Within GFN1-xTB (tight binding), trigonal W$_{4}$S$_{5}$Se$_{3}$ (P3m1) (under an applied pressure of 1.5 GPa) is found to have a V/N of 17.2 Å^3/atom.
W(110) on ZrO2-ended BaZrO3(001) (cubic perovskite structure) was studied in r²SCAN+rVV10 (remark: this method failed a lab check: a work of adhesion's change between two substrates), where its work of separation equals 1.66 J m⁻², its adhesion work (no more than twice the surface energy of the metal) equals 1.66 J m⁻² and its wetting angle equals 125 degrees.
Within r²SCAN+U, rhombohedral Ga$_{2}$MnMgO$_{6}$ (R3) (300 K) is found to have a median mean free path of heat carriers of 76 nm, a median group velocity of heat-carrying phonons of 4.3 km s⁻¹ and a median phonon lifetime (heat-carrying modes) of 14 ps.
Within GGA-PBEsol, the (100) surface of SrAg2GaSi (I4mm) (6.7 Å film) is found to have a density of states N(E) averaged over approximately E$_{F}$ ± 0.2 eV of 0.563 states/eV per atom.
tetragonal Rh$_{6}$WSc (P4/mmm) was studied in r²SCAN, where its width of the hyperbolic frequency range equals 0.00 eV and its interband ε$_{2}$ averaged over 800–2500 nm equals 46.
Pb3Bi2Se6 (R-3m) was studied in r²SCAN shifted to the HSE06 gap+SOC, where its calculated absorption onset energy minus bandgap equals 0.12 eV, its direct-transition absorption onset at α = 10 × 10⁴ cm⁻¹ equals 1.06 eV, its direct absorption coefficient at 589 nm equals 44 per μm and its ideal solar cell efficiency for a 0.5 μm thick absorber with direct absorption only equals 5.4 %.
tetragonal Ga$_{2}$LaGe$_{2}$ (I4/mmm) was studied in r²SCAN, where its resistivity–mean free path product along the worst axis equals 41.7 ×10⁻¹⁶ Ω m².
Within r²SCAN, hexagonal InAuCu$_{6}$ (P-6m2) is found to have a heat of formation of -0.02 eV/atom.
Within r²SCAN, LaPdAgAu (R3m) is found to have a real part of the relative permittivity at 633 nm of -2.8 and an Im(ε) at 633 nm of 11.
Within r²SCAN with HSE06 band edges, Cu$_{\mathrm{Sc}}$ in orthorhombic ScCuBaS$_{3}$ (Cmcm) is found to have a no. of unpaired electrons for defect charge 0 of 2, a no. of unpaired electrons for defect charge -1 of 1 and a no. of unpaired electrons for defect charge -2 of 0.00.
rhombohedral GaRh$_{4}$Mg$_{3}$ (R-3m) was studied in r²SCAN, where its DOS(E$_{F}$) equals 0.39 per eV per atom.
a rhombohedral SnFe$_{2}$(0001) slab (R-3m) (slab: large) was studied in r²SCAN, where its ΔE_F* (r2SCAN) equals -1.28 eV.
triclinic SnAgF$_{6}$ (P-1) (300 K) was studied in r²SCAN, where its cubic-to-harmonic force ratio in percent at classical thermal displacements equals 21, its four-phonon percentage of the total scattering rate of heat-carrying phonons equals 23 and its percentage contribution of tunneling to thermal conductivity equals 12.
orthorhombic Sr$_{4}$P (Fdd2) was studied in r²SCAN+rVV10, where its plasma frequency equals 0.46 eV, its Fermi velocity v$_{F}$ (rms) equals 2.04 ×10⁵ m/s, its ρ$_{0λ}$ product equals 574 ×10⁻¹⁶ Ω m², its ħω_p,min equals 0.44 eV, its maximum plasma frequency equals 0.48 eV and its figure of merit ρλ along the optimal transport axis equals 475 ×10⁻¹⁶ Ω m².
Experimentally, KCr3(SO4)2(OH)6 (R-3m) has an ordered moment of 1.1 μB (jarosite, for Cr). KCr3(SO4)2(OH)6 (R-3m) was studied in HSE, where its largest absolute integrated magnetization in any Cr atomic sphere equals 2.46 μ_B.
an orthorhombic PdNaKSe$_{2}$(110) slab (Cmc2$_{1}$) (thickness t = 10.7 Å) was studied in PET-OMAD-S (machine-learned potential), where its surface energy σ equals 0.80 J m⁻².
Within r²SCAN+rVV10, tetragonal NbAs(001) on tetragonal MoO$_{2}$(001) is found to have a minimum atom–atom distance between film and substrate of 2.30 angstrom.
Within r²SCAN+U, TiV3O8 (Cc) is found to have an EFG tensor eigenvalue V$_{zz}$ for Ti of 2.47 ×10²¹ V/m², a Ti quadrupolar asymmetry parameter η$_{Q}$ of 0.71, a size of the Ti NMR quadrupolar coupling C$_{Q}$ of 14.8 MHz and a highest nuclear quadrupole resonance frequency of titanium of 3.00 MHz.
Within r²SCAN with HSE06 band edges, Ga$_{\mathrm{S}}$ in orthorhombic GaY$_{3}$S$_{6}$ (Cmc2$_{1}$) (Wyckoff position 4a at (0, 0.46, 0.77), chemical potentials most favourable to the defect) (remark: further charges may be stable) is found to have an energy of formation for net charge -3 with the electron chemical potential at the VBM of 12.06 eV.
ZnBeSi2N4 (Pc) (temperature: 300) was studied in r²SCAN, where its lattice thermal conductivity along the c axis at room temperature (BTE, r2SCAN) equals 39.67 W/mK.
Within r²SCAN, triclinic Ru$_{3}$Sr$_{2}$O$_{10}$ (P-1) is found to have a nearest-neighbour bond length d(Ru–O) of 1.78 angstrom and a nearest-neighbour bond length d(Sr–O) of 2.49 angstrom.
Within r²SCAN+U, orthorhombic MnLuCsO$_{3}$ (Cmcm) is found to have a nearest-neighbour bond length d(Mn–O) of 1.95 angstrom, a nearest-neighbour bond length d(Lu–O) of 2.26 angstrom and a nearest-neighbour bond length d(Cs–O) of 2.96 angstrom.
Within PBE0, a La$_{\mathrm{Hf}}$-H$_{\mathrm{i}}$ pair in hafnon (HfSiO$_{4}$) is found to have a trap level E$_{t}$ − E$_{v}$ (2+/1+) of 0.58 eV, a trap level E$_{t}$ − E$_{v}$ (1+/0) of 0.65 eV and a trap level E$_{t}$ − E$_{v}$ (0/2−) of 5.43 eV.
Si$_{\mathrm{Li}}$ in tetragonal La$_{5}$Li$_{5}$Si$_{4}$N$_{12}$ (P-4b2) (2c site (0, 0.5, 0)) was studied in r²SCAN with HSE06 band edges (remark: further charges may be stable), where its trap level E$_{t}$ − E$_{v}$ (3+/1+) equals 2.92 eV and its trap depth E$_{c}$ − E$_{t}$ (3+/1+) equals 0.62 eV.